We ran HSE06 + SOC on Ba3As2P (space group P-62m, No. 189) and found that its Seebeck coefficient along a at zero doping and T = 600 K is -396 μV/K, its Seebeck coefficient along a at zero doping and T = 900 K is -321 μV/K, its Seebeck coefficient S_c of the undoped material at 600 K is -711 μV/K and its Seebeck coefficient S_c of the undoped material at 900 K is -550 μV/K. When Ba2ZnBiP (space group P2_1/m, No. 11) is calculated with HSE06 + SOC, the S (undoped, highest-σ direction, 600 K) is 406 μV/K, the S (undoped, highest-σ direction, 900 K) is 265 μV/K, the Seebeck coeff. (intrinsic, 2nd most conductive direction, 600 K) is -129 μV/K, the Seebeck coeff. (intrinsic, 2nd most conductive direction, 900 K) is -77 μV/K and the intrinsic Seebeck coefficient along the least conductive principal axis at 900 K is -87 μV/K. When WMoSe4 (space group P-6m2) is calculated with HSE06 + SOC, the Seebeck coefficient along a at zero doping and T = 900 K is 27 μV/K, the Seebeck coefficient S_c of the undoped material at 600 K is -862 μV/K and the Seebeck coefficient S_c of the undoped material at 900 K is -676 μV/K. We ran HSE06 + SOC on β-tin monosulfide and found that its Seebeck coefficient S of the undoped material at room temperature is 272 μV/K, its Seebeck coefficient S of the undoped material at 600 K is 127 μV/K and its Seebeck coefficient S of the undoped material at 900 K is 70 μV/K. When Ca2Bi2O2S3 (space group C2/m, No. 12) is calculated with r2SCAN + SOC, the S (undoped, highest-σ direction, 900 K) is -412 μV/K, the Seebeck coeff. (intrinsic, 2nd most conductive direction, 900 K) is 860 μV/K and the intrinsic Seebeck coefficient along the least conductive principal axis at 900 K is 837 μV/K. When LiYbSb (space group Pnma, No. 62) is calculated with r2SCAN + SOC (remark: The undoped crystal's own electrons and holes change the coefficient by 10 μV/K or more up to 10²¹ per cm³ at 300 K, up to 10²¹ at 600 K and up to 10²¹ at 900 K, and the second set's often at heavier doping and lower temperature too. Those values, of which some even have their sign reversed, hang on the overlap, and on giving electrons and holes the same relaxation time. r2SCAN can close a real gap; The holes are so heavy that they may hop rather than move in bands, which the calculation assumes), the Seebeck coefficient S_c of the undoped material at room temperature is -67 μV/K, the Seebeck coefficient S_c of the undoped material at 600 K is -72 μV/K and the Seebeck coefficient S_c of the undoped material at 900 K is -68 μV/K. We ran HSE06 + SOC on Bi2Se2S (space group Immm, No. 71) and found that its Seebeck coefficient along a at zero doping and T = 300 K is -118 μV/K, its Seebeck coefficient along a at zero doping and T = 600 K is -55 μV/K, its Seebeck coefficient along a at zero doping and T = 900 K is -28 μV/K, its Seebeck tensor component S_bb at room temperature without doping is -21 μV/K, its Seebeck tensor component S_bb at 600 K without doping is -27 μV/K and its Seebeck tensor component S_bb at 900 K without doping is -66 μV/K. We ran HSE06 + SOC on scandium(III) telluride (Sc2Te3) (space group Fddd, No. 70) and found that its Seebeck coefficient S of the undoped material at room temperature is 47 μV/K, its Seebeck coefficient S of the undoped material at 600 K is 12 μV/K and its Seebeck coefficient S of the undoped material at 900 K is 2 μV/K. We ran HSE06 + SOC on BaIn2P2 (space group P2_1/m, No. 11) and found that its Seebeck coefficient S of the undoped material at 600 K is -330 μV/K and its Seebeck coefficient S of the undoped material at 900 K is -206 μV/K. When bismuth disulfide (BiS2) (space group C2/m, No. 12) is calculated with HSE06 + SOC, the Seebeck coefficient S of the undoped material at 900 K is -278 μV/K. We ran r2SCAN + SOC on SbSe (space group Imm2, No. 44) (remark: The undoped crystal's own electrons and holes change the coefficient by 10 μV/K or more up to 10²⁰ per cm³ at 300 K, up to 10²⁰ at 600 K and up to 10²⁰ at 900 K, and the second set's often at heavier doping and lower temperature too. Those values, of which some even have their sign reversed, hang on the overlap, and on giving electrons and holes the same relaxation time. r2SCAN can close a real gap. HSE06 gives these bands a gap of 0.02 eV) and found that its Seebeck coefficient S of the undoped material at room temperature is 37 μV/K, its Seebeck coefficient S of the undoped material at 600 K is 3 μV/K and its Seebeck coefficient S of the undoped material at 900 K is -19 μV/K. When Cu2MgSe2 (space group R-3m, No. 166) is calculated with HSE06 + SOC, the Seebeck coefficient S of the undoped material at 900 K is -510 μV/K. When L12 scandium trialuminide is calculated with r2SCAN + SOC (remark: The undoped crystal's own electrons and holes change the coefficient by 10 μV/K or more up to 10²¹ per cm³ at 300 K, up to 10²¹ at 600 K and up to 10²¹ at 900 K, and the second set's often at heavier doping and lower temperature too. Those values hang on the overlap, and on giving electrons and holes the same relaxation time. r2SCAN can close a real gap. HSE06 gives these bands no gap), the Seebeck coefficient S of the undoped material at room temperature is 1 μV/K, the Seebeck coefficient S of the undoped material at 600 K is 2 μV/K and the Seebeck coefficient S of the undoped material at 900 K is 2 μV/K. We ran HSE06 + SOC on C16H8Cl2Cu2N4O2 (space group P-1, No. 2) (remark: The electrons are so heavy that they may hop rather than move in bands, which the calculation assumes) and found that its Seebeck coefficient S of the undoped material at 600 K is 357 μV/K and its Seebeck coefficient S of the undoped material at 900 K is 350 μV/K. When NiGeS3 (space group C2/m, No. 12) is calculated with r2SCAN + SOC (remark: The undoped crystal's own electrons and holes change the coefficient by 10 μV/K or more up to 10¹⁹ per cm³ at 900 K, and the second set's often at heavier doping and lower temperature too. Those values, of which some even have their sign reversed, hang on the gap, and on giving electrons and holes the same relaxation time. r2SCAN usually makes a gap too narrow), the S (undoped, highest-σ direction, 600 K) is -809 μV/K, the S (undoped, highest-σ direction, 900 K) is -608 μV/K, the Seebeck coeff. (intrinsic, 2nd most conductive direction, 600 K) is -760 μV/K, the Seebeck coeff. (intrinsic, 2nd most conductive direction, 900 K) is -554 μV/K, the intrinsic Seebeck coefficient along the least conductive principal axis at 600 K is 433 μV/K and the intrinsic Seebeck coefficient along the least conductive principal axis at 900 K is 358 μV/K. When Ba2AuN (space group R-3m, No. 166) is calculated with r2SCAN + SOC (remark: The undoped crystal's own electrons and holes change the coefficient by 10 μV/K or more up to 10¹⁸ per cm³ at 600 K and up to 10¹⁹ at 900 K, and the second set's often at heavier doping and lower temperature too. Those values, of which some even have their sign reversed, hang on the gap, and on giving electrons and holes the same relaxation time. r2SCAN usually makes a gap too narrow. HSE06 gives these bands a gap of 0.93 eV), the Seebeck coefficient along a at zero doping and T = 600 K is -271 μV/K, the Seebeck coefficient along a at zero doping and T = 900 K is -211 μV/K, the Seebeck coefficient S_c of the undoped material at 600 K is -120 μV/K and the Seebeck coefficient S_c of the undoped material at 900 K is -96 μV/K.